{"compound": "Hf2Zr2GeSi", "space_group": "C2", "method": "HSE", "unit cell volume [Å³]": 231.6, "number of atoms in the cell": 12}
{"compound": "Li6InSn", "space_group": "P-6m2, no. 187", "method": "r²SCAN", "conventional cell volume (8 atoms) [Å³]": 149.7, "volume per atom [Å³]": 18.71}
{"compound": "AlGe2Se", "space_group": "P-3m1", "method": "r2SCAN+rVV10", "unit cell volume (8 atoms) [Å³]": 190.8}
{"compound": "La5Pt2Pb", "space_group": "I4/mcm", "method": "GGA-PBE", "unit cell volume [Å³]": 973.1, "number of formula units Z": 4, "volume per atom [Å³]": 30.41}